DFT results

1. AcRe<sub>2</sub>O<sub>8</sub>Br (C2/m): r²SCAN zz component of the Ac electric-field-gradient tensor in its principal axis system 14.3 ×10²¹ V/m², Ac quadrupolar asymmetry parameter η<sub>Q</sub> 0.13, zz component of the Re electric-field-gradient tensor in its principal axis system -1.10 ×10²¹ V/m², Re quadrupolar asymmetry parameter η<sub>Q</sub> 0.20, magnitude of the Re quadrupole coupling constant 51.4 MHz, highest zero-field quadrupole resonance frequency of the Re nuclei 15.3 MHz
2. La<sub>8</sub>RhGa<sub>2</sub> (C2/m): r²SCAN enthalpy of formation -0.41 eV/atom
3. La3YZr4O14 (R-3m), holes: HSE06 + spin-orbit coupling Seebeck coefficient α for a doping density of 1e+18/cm³ at 300 K 723 μV K⁻¹, Seebeck coefficient α for a doping density of 1e+19/cm³ at 300 K 525 μV K⁻¹, Seebeck coefficient α for a doping density of 1e+20/cm³ at 300 K 330 μV K⁻¹, Seebeck coefficient α for a doping density of 1e+21/cm³ at 300 K 146 μV K⁻¹
4. Hf6InGa (P4/mmm): r²SCAN ρλ product along the least favorable axis 17.1 ×10⁻¹⁶ Ω m²
5. LaInGeS<sub>4</sub> (P2<sub>1</sub>), vacant germanium site, in the growth limit that most favours this defect: r²SCAN+rVV10 with HSE06 band edges E<sub>f</sub>(q = +3, E<sub>F</sub> = E<sub>VBM</sub>) 1.41 eV, E<sub>f</sub>(q = +2, E<sub>F</sub> = E<sub>VBM</sub>) 1.40 eV, E<sub>f</sub>(q = +1, E<sub>F</sub> = E<sub>VBM</sub>) 1.44 eV, E<sub>f</sub>(q = -1, E<sub>F</sub> = E<sub>VBM</sub>) 1.96 eV, E<sub>f</sub>(q = -2, E<sub>F</sub> = E<sub>VBM</sub>) 2.52 eV, E<sub>f</sub>(q = -3, E<sub>F</sub> = E<sub>VBM</sub>) 5.38 eV
6. BeGeAsP (Cc): r²SCAN (remark: signs depend on the cell's orientation) Pockels coefficient r<sub>23</sub> -1.24 pm/V, Pockels coefficient r<sub>13</sub> 1.22 pm/V, Pockels coefficient r<sub>42</sub> -1.12 pm/V, Pockels coefficient r<sub>51</sub> 1.10 pm/V, Pockels coefficient r<sub>11</sub> -0.48 pm/V, Pockels coefficient r<sub>62</sub> 0.15 pm/V
7. Y<sub>5</sub>RhPd<sub>2</sub> (Pbam): r²SCAN ⟨q<sub>Bader</sub>⟩(Y) 1.47 e, ⟨q<sub>Bader</sub>⟩(Rh) -2.73 e, ⟨q<sub>Bader</sub>⟩(Pd) -2.31 e
8. rhombohedral Ca<sub>3</sub>SiO<sub>5</sub>: r²SCAN rigidity modulus 54 GPa, Young's modulus 139 GPa; vs observed: Ca3SiO5 (phase not stated): Young's modulus = 135 GPa